At the vdW-DF2 level, LuNi (space group Pm-3m) shows a theoretical bandgap of 0.00 eV.
According to HISS+SOC, CaPd4O8 (space group R-3m) (remark: doubtful) has a theoretical bandgap of 1.18 eV.
At the rVV10 level, In2Ga2STe3 (space group P3m1) (-3% biaxial strain in the (0001) plane) shows a theoretical bandgap of 0.31 eV.
At the HSE level, a random alloy of CaV1.25Sc0.75O4 (space group P21/c) shows a theoretical bandgap of 2.70 eV.
According to r²SCAN, Sc2Cr4Al3C3 (space group C2/c) has a theoretical bandgap of 0.00 eV.
According to HSE06+D3(BJ), Nb3SeTe8 (space group C2/m) (+3.38% shear strain between [100] and [010]) has a theoretical bandgap of 0.00 eV.
According to OFR2, C5 Ge3 Sn4 (space group P3m1) has a theoretical bandgap of 0.00 eV.
In experiments on bulk VO2 (phase not stated), the band gap is 0.6 eV (approximate value). At the HSE level, a (110)-oriented rutile vanadium dioxide surface (space group P42/mnm) (12.8 Å thick film) (remark: doubtful) shows a theoretical bandgap of 0.69 eV.
According to HSE, Li2TeO4 (lithium tellurate) (space group P4122) has a theoretical bandgap of 4.43 eV.
According to HSE, LiBeSb (space group P63mc) has a theoretical bandgap of 1.33 eV.
At the HSE level, Au2 Si1 Te3 (space group Imm2) shows a theoretical bandgap of 0.00 eV.
At the HSE level, C14H15N3OS (space group P21) shows a theoretical bandgap of 3.70 eV.